First-principles data

Compound & Space group & Case & Functional & Remark & Result & measured \\
\hline
Cd3Zn3S5Se & P3m1 & - & r²SCAN & - & electron effective mass 0.16 electron masses & - \\
tetragonal CaNi$_2$O$_4$ & No. 141 & - & r²SCAN+U shifted to the HSE06 gap & - & refractive index at long wavelengths 2.35; electronic permittivity 5.51; refractive index at 589 nm 2.61; birefringence at long wavelengths 0.298; birefringence at 589 nm 0.282; onset of direct absorption at 1 per μm 2.41 eV & - \\
Ta4Nb2Sn3C3 & C2/c & - & r²SCAN & - & plasma frequency 4.96 eV; rms Fermi velocity 6.37 ×10⁵ m/s; resistivity times mean free path 13.5 ×10⁻¹⁶ Ω m²; lowest plasma frequency 3.56 eV; highest plasma frequency 5.54 eV; resistivity times mean free path along best axis 11.1 ×10⁻¹⁶ Ω m² & - \\
SrPt5Ge3 & Cmcm & - & r²SCAN & - & electrons per atom (filled shells, Pt 5d) 9.0; band centre from the Fermi level (filled shells, Pt 5d) -3.65 eV; electrons per atom (filled shells, Ge 4s) 1.5; band centre from the Fermi level (filled shells, Ge 4s) -9.52 eV; electrons per atom (filled shells, Ge 4p) 2.9; band centre from the Fermi level (filled shells, Ge 4p) -4.33 eV & - \\
MoBO3 & R-3c & - & HSE & - & largest atomic moment 1.77 μB; magnetisation 0.00 T; lead of parallel spins over the best other order -27 meV per magnetic atom & - \\
Pt5Al & C2/m & - & HSE & doubtful: it includes the strain energy of another functional's geometry & formation energy -0.5 eV per atom & - \\
tetragonal Ag$_5$Ca$_4$La & No. 123 & - & r²SCAN & - & states at the Fermi level 0.80 per eV per atom & - \\
monoclinic CNb$_3$Se$_3$ & No. 11 & - & r²SCAN & - & wavelength (dip in reflectance) 420 nm; reflectance (dip in reflectance) 34 % & - \\
NH6AsO4 & I-42d & - & HSE & - & calculated band gap 6.2 eV & - \\
(121) orthorhombic thallium iridate surface & No. 74 & - & r²SCAN & - & surface energy 1.2 J/m² & - \\
Y3RhSi3 & Pnma & - & r²SCAN & - & formation energy -1.0 eV per atom & - \\
tetragonal Mg$_2$N$_4$SiSn & No. 121 & - & r²SCAN & - & hole mass (in the ab plane) 1.0 m_e & - \\
CaZrV2O8 & I-4m2 & V vacancy, site 2b at 0 0 0.5, in the growth that favours it most & r²SCAN with HSE06 band edges & - & formation energy with Fermi level at valence band top (charge -4) 17.85 eV; formation energy with Fermi level at valence band top (charge -5) 20.55 eV & - \\
triclinic C$_6$H$_5$IN$_2$O$_2$ & No. 2 & - & r²SCAN+rVV10 & - & electron density of states mass 7.3 m_e; effective density of conduction states at 300 K 5e+20 per cm³; distance to the next conduction band 0.13 eV; hole mass 7.3 m_e; hole density of states mass 8.6 m_e; effective density of valence states at 300 K 6.3e+20 per cm³ & - \\
monoclinic Pb$_7$Sn$_3$ & No. 12 & -1% biaxial strain in the (001) plane & HSE & - & density of states within about 0.2 eV of the Fermi level 0.456 states/eV per atom; energy relative to the unstrained cell 1.365 meV/atom; mean in-plane stress, positive in tension -0.701 GPa & - \\
rhombohedral Br$_8$K$_3$Li$_3$Mg & No. 166 & - & r²SCAN+rVV10 & - & hole mass (in the ab plane) 2.1 m_e; hole mass (along c) 7.9 m_e & - \\
BaLaAuSeS2 & Cmcm & Y on Ba's site & r²SCAN+rVV10 with HSE06 band edges & further charges may be stable & transition level above valence band (+1/-1) 1.76 eV; transition level below conduction band (+1/-1) 0.68 eV & - \\
Ag2Al & C2/c & (110) surface, 8.2 Å film & GGA-PBEsol & doubtful: this method may have relaxed the cell to another structure than the given one & surface energy 1.2 J/m² & - \\
BaMg2Sb2 & P-3m1 & - & HSE06+SOC & - & undoped Seebeck coefficient with scattering by density of states (600 K) 429 μV/K; undoped Seebeck coefficient with scattering by density of states (900 K) 240 μV/K & - \\
hexagonal CGeTiV & No. 186 & - & r²SCAN & - & mean spins with what they induce (V) 0.47 μB & - \\
monoclinic Ac$_2$BiK$_3$O$_6$ & No. 12 & - & r²SCAN shifted to the HSE06 gap+SOC & - & refractive index at 589 nm (perpendicular to the ab plane) 1.98; refractive index at 589 nm (along a) 2.13; refractive index at 589 nm (along b) 2.13 & - \\
rhombohedral lanthanum borate & No. 160 & - & r²SCAN+rVV10 & - & formation energy -3.3 eV per atom & - \\
In5Ga6 & C2/m & - & r²SCAN & - & states at the Fermi level per eV per atom of its element (In 5s) 0.11; states at the Fermi level per eV per atom of its element (In 5p) 0.26; states at the Fermi level per eV per atom of its element (Ga 4s) 0.089; states at the Fermi level per eV per atom of its element (Ga 4p) 0.32 & - \\
AgAuBr2Cl2 & P-1 & - & rev-vdW-DF2 & - & calculated band gap 0.4 eV & - \\
BiFeSc2O6 & R3 & - & r²SCAN+U & - & electrons per atom (filled shells, Sc 3d) 1.2; band centre from the valence band top (filled shells, Sc 3d) -3.38 eV; electrons per atom (filled shells, O 2p) 5.0; band centre from the valence band top (filled shells, O 2p) -2.86 eV & - \\
triclinic AlO$_3$V & No. 1 & - & r²SCAN+U & - & volume 10 Å³ per atom & - \\
rhombohedral CoGeIn$_2$O$_6$ & No. 146 & at 300 K & r²SCAN+U & - & lattice thermal conductivity 9.5 W/(m K); isotopically pure lattice thermal conductivity 9.5 W/(m K); lattice thermal conductivity in 100 nm grains 5.2 W/(m K); lattice thermal diffusivity 3.3 mm²/s; isochoric heat capacity 2.86 MJ/(m³ K); heat capacity weighted anharmonic linewidth percent of frequency 1.8 & - \\
tetragonal CoGa$_5$Ta & No. 123 & - & r²SCAN & metallic, and in good metals electrons carry most of the heat & bulk over shear modulus 2.60; longitudinal sound speed 4.74 km/s; transverse sound speed 2.39 km/s; mean sound speed 2.68 km/s; Debye temperature 323 K; minimum lattice thermal conductivity 0.87 W/(m K) & - \\
monoclinic GeNi$_3$S$_4$ & No. 5 & - & r²SCAN & - & shear modulus 37.2 GPa; Young's modulus 97.0 GPa; Poisson ratio 0.30; density 4.58 g/cm³; hydrostatic bulk modulus 82.5 GPa; universal anisotropy index 0.72 & - \\
wurtzite GaAs & P63mc & +3% biaxial strain in the (11-20) plane, other dimensions held & r²SCAN & - & calculated smallest direct gap 0.350 eV & unstrained GaAs (zincblende, F-43m): band gap = 1.43 eV \\
cubic IrLiSiZr & No. 216 & - & vdW-DF-cx & - & electron effective mass 0.43 electron masses & - \\
monoclinic Al$_2$O$_7$Si$_2$ & No. 12 & - & r²SCAN & - & elastic constant (C44) 135 GPa; elastic constant (C55) 90.8 GPa; elastic constant (C66) 62.7 GPa; elastic constant (C15) 74.5 GPa; elastic constant (C25) -5.8 GPa; elastic constant (C35) -8.5 GPa & - \\